1. tetragonal SiAs4Se8 in P-4: r²SCAN+rVV10 crystallographic density D_x 4.44 g/cm^3, energy above the lowest-energy combination of other phases 40 meV per atom, energy of cohesion 3.16 eV/atom
2. monoclinic YAs3Te6 in P2_1/m: r²SCAN+rVV10 crystallographic density D_x 5.97 g/cm^3, energy above the lowest-energy combination of other phases 50 meV per atom, energy of cohesion 3.24 eV/atom
3. tetragonal ordered BaZr0.125Ti0.875O3 in I4mm: r²SCAN+rVV10 crystallographic density D_x 6.09 g/cm^3, energy above the lowest-energy combination of other phases 4 meV per atom, energy of cohesion 6.67 eV/atom
4. orthorhombic Fe2Se3 in Cmc2_1: DFT (r2SCAN) crystallographic density D_x 4.72 g/cm^3, energy of cohesion 3.69 eV/atom
5. trigonal Co3Cu2O5 in P3m1: DFT (r2SCAN) crystallographic density D_x 6.34 g/cm^3, energy above the lowest-energy combination of other phases 67 meV per atom, energy of cohesion 4.69 eV/atom
6. monoclinic CSi5 in P2/c: DFT (r2SCAN) crystallographic density D_x 2.583 g/cm^3, average nearest-neighbor distance 2.022 Å, a-axis lattice constant 5.095 Å, b-axis length 5.090 Å, unit cell dimension c 7.971 Å, lattice angle β of the conventional cell 108.5 degrees
7. cubic Co16Zr6Si7 in Fm-3m: DFT (r2SCAN) crystallographic density D_x 7.61 g/cm^3, energy above the lowest-energy combination of other phases -50 meV per atom, energy of cohesion 5.51 eV/atom, N(E_F) 0.43 per eV per atom
8. tetragonal SnAlAu2La in P4/nmm: DFT (r2SCAN) crystallographic density D_x 10 g/cm^3